Calculated properties

According to r2SCAN with HSE06 band edges, a Cr substitutional on Pb (Cr_Pb) in orthorhombic O3 Pb1 Rb2 (Pnma, No. 62) (remark: further charges may be stable) has an unpaired-spin count for q = +1 of 1 and an unpaired-spin count for q = 0 of 0.00.

At the r2SCAN with HSE06 band edges level, O vacancy in Ba3MgSb2O9 (P63/mmc) (site 6h at 0.52 0.04 0.25) shows an unpaired-spin count for q = +2 of 0.00, an unpaired-spin count for q = +1 of 1, an unpaired-spin count for q = 0 of 0.00, an unpaired-spin count for q = -1 of 1 and an unpaired-spin count for q = -2 of 0.00.

According to r2SCAN+rVV10 with HSE06 band edges, Co on Pd's site in BaPdS2 (Cmcm) (remark: further charges may be stable) has an unpaired-spin count for q = +1 of 2.

At the r2SCAN with HSE06 band edges level, a vanadium substitutional on Cd in tetragonal Be1 Cd1 S2 (I-42d, No. 122) shows an unpaired-spin count for q = +2 of 1, an unpaired-spin count for q = +1 of 2, an unpaired-spin count for q = 0 of 3 and an unpaired-spin count for q = -1 of 4.

At the r2SCAN with HSE06 band edges level, an In-site vacancy (V_In) in CuAu-ordered CuInS2 (P-4m2, No. 115) (remark: further charges may be stable) shows an unpaired-spin count for q = 0 of 1, an unpaired-spin count for q = -1 of 0.00, an unpaired-spin count for q = -2 of 1 and an unpaired-spin count for q = -3 of 0.00.

At the r2SCAN with HSE06 band edges level, a native Y interstitial (Y_i) in orthorhombic Cu1 S2 Y1 (Pnma, No. 62) shows an unpaired-spin count for q = +3 of 0.00, an unpaired-spin count for q = +2 of 1, an unpaired-spin count for q = +1 of 0.00 and an unpaired-spin count for q = 0 of 1.

At the r2SCAN+rVV10 with HSE06 band edges level, a Tl substitutional on Pb (Tl_Pb) in B1 PbTe (remark: further charges may be stable) shows an unpaired-spin count for q = 0 of 1 and an unpaired-spin count for q = -1 of 0.00.

At the r2SCAN with HSE06 band edges level, Zn on Al's site in CuZn2AlS4 (I-42m) (remark: further charges may be stable) shows an unpaired-spin count for q = 0 of 1 and an unpaired-spin count for q = -1 of 0.00.

According to r2SCAN+rVV10 with HSE06 band edges, Cd on Te's site in Cd3BeTe4 (P-43m) has an unpaired-spin count for q = +2 of 0.00, an unpaired-spin count for q = +1 of 1, an unpaired-spin count for q = 0 of 0.00, an unpaired-spin count for q = -1 of 1 and an unpaired-spin count for q = -2 of 0.00.

At the r2SCAN with HSE06 band edges level, a N substitutional on O (N_O) in ZnSc2O4 spinel shows an unpaired-spin count for q = +1 of 2, an unpaired-spin count for q = 0 of 1 and an unpaired-spin count for q = -1 of 0.00.

According to r2SCAN with HSE06 band edges, interstitial Pt in wurtzite AlN (P63mc) (remark: further charges may be stable) has an unpaired-spin count for q = +4 of 0.00, an unpaired-spin count for q = +3 of 1, an unpaired-spin count for q = +2 of 0.00, an unpaired-spin count for q = +1 of 1, an unpaired-spin count for q = 0 of 0.00 and an unpaired-spin count for q = -1 of 1.

At the r2SCAN+rVV10 with HSE06 band edges level, antisite Ti on the Sn sublattice (Ti_Sn) in ilmenite-type TiSnO3 (R-3, No. 148) (remark: further charges may be stable) shows an unpaired-spin count for q = +2 of 0.00 and an unpaired-spin count for q = +1 of 1.

At the r2SCAN with HSE06 band edges level, a C substitutional on N (C_N) in orthorhombic Ca4 Mg1 N6 Si2 (Fddd, No. 70) (Wyckoff site 16f, x = 0.12, y = 0.49, z = 0.12) (remark: further charges may be stable) shows an unpaired-spin count for q = 0 of 1 and an unpaired-spin count for q = -1 of 0.00.

According to r2SCAN with HSE06 band edges, a Sb substitutional on Sn (Sb_Sn) in monoclinic Ga4 S7 Sn1 (Pc, No. 7) has an unpaired-spin count for q = +1 of 0.00, an unpaired-spin count for q = 0 of 1, an unpaired-spin count for q = -1 of 0.00 and an unpaired-spin count for q = -3 of 0.00.

According to r2SCAN+rVV10 with HSE06 band edges, Sb vacancy in ZnSnSbAs (Cc) has an unpaired-spin count for q = 0 of 1 and an unpaired-spin count for q = -1 of 0.00.

According to r2SCAN with HSE06 band edges, a N substitutional on O (N_O) in monoclinic Al2 La4 O9 (P21/c, No. 14) (Wyckoff position 4e at (0.06, 0.74, 0.88)) has an unpaired-spin count for q = +3 of 2, an unpaired-spin count for q = +2 of 1, an unpaired-spin count for q = +1 of 0.00, an unpaired-spin count for q = 0 of 1 and an unpaired-spin count for q = -1 of 0.00.